Simulation summary

DFT (r2SCAN) predicts that the (100) surface plane of gallium orthoniobate (GaNbO4) in C2/m, no. 12 (top layer O, then Nb) has a surface energy of 1.14 J/m2.